Computed values

We ran r2SCAN+U on interstitial O in Li2FeSiO4 in Pmn21 and found that its O–host binding energy for a single guest atom is -0.43 eV, its ΔV on adding one O atom is 17.2 Å³, its change in total magnetization of the cell upon insertion of one O atom is 0.00 μB and its absolute value of the volume change upon addition of a single oxygen atom is 17.19 Å³.